First-principles data

1. RhIrPt (I4mm, No. 107): r2SCAN total magnetic moment 0.00 μB/formula unit
2. Mn5Ge3C (P6_3/mcm, No. 193): PBE total magnetic moment per formula unit 10.10 μB
3. NbGeAs (P4/nmm): revTPSS magnetic moment per formula unit 0.00 μB
4. Ba2Y2Zn8O13 (Cm, No. 8): r2SCAN total magnetic moment per formula unit 0.00 μB
5. BaAg2CuV2O8 (P-1, No. 2): r²SCAN+U total magnetic moment per formula unit 1.00 μB
6. Ag2CuVTe4 (P-42m): r2SCAN magnetic moment 0.00 μB/formula unit
7. HgF2 (I41/amd): PBE net magnetic moment 0.00 μB per formula unit
8. RbInO2 (Pbca, No. 61): HSE06 total spin moment 0.00 μB per formula unit
9. BaMnCrO6 (Pc, No. 7): r²SCAN+U magnetic moment 0.00 μB/formula unit
10. Na2N (P4/nmm): rev-vdW-DF2 total magnetic moment 0.00 μB/formula unit
11. Li2PdCl6 (R-3, No. 148): HSE06+D3 magnetic moment 0.00 μB per formula unit
12. Cu2HfVO4 (P4/mmm): r2SCAN (remark: another spin order may be lower) magnetic moment per formula unit 2.55 μB
13. FeNi2Pt (P4/mmm, No. 123): r2SCAN total magnetic moment 5.3 μB/formula unit
14. MnCoNi (P3m1): r2SCAN (remark: another spin order may be lower) total magnetic moment 6.08 μB per formula unit
15. TiIr2Zn (Fm-3m, No. 225): r2SCAN magnetic moment per formula unit 0.00 μB
16. Cs2AuAlAs2 (P4_2/m, No. 84): r2SCAN net magnetic moment 0.00 μB per formula unit
17. Ti4Co9Be5 (P-3m1): r2SCAN total spin moment 0.00 μB/formula unit
18. Sc4Hf2Tc3Al3 (P4/mmm): r2SCAN total magnetic moment per formula unit 0.00 μB
19. MgTiB4 (Immm, No. 71): r2SCAN magnetic moment per formula unit 0.00 μB
20. Ti3PbC2 (P6_3/mmc, No. 194): r2SCAN net moment 0.00 μB/formula unit
21. Fe4Al3 (I4/mmm, No. 139): HLE17 (remark: other calculations of this phase find no net moment) total spin moment per formula unit 9.02 μB
22. ScHf2N3 (P-3m1, No. 164): revTPSS total spin moment per formula unit 0.00 μB
23. Mg2SnGeN4 (Pc, No. 7): HSE06 total magnetic moment 0.00 μB per formula unit
24. FeInIrS5 (C2/m, No. 12): r²SCAN+rVV10 (remark: the magnetic order is undecided) magnetic moment 0.30 μB per formula unit